When orthorhombic CdAlSbSe (#24) (temperature: 600, bands: hse06, carriers: holes, doping: 19) is calculated with derived from AMSET without the carriers' screening of phonons (r²SCAN's bands fitted to HSE06's, with spin-orbit coupling), and from the phonons' Boltzmann equation (r²SCAN+rVV10), the figure of merit zT at 600 K and optimal hole doping, with κl scaled from its 300 K value is 0.68.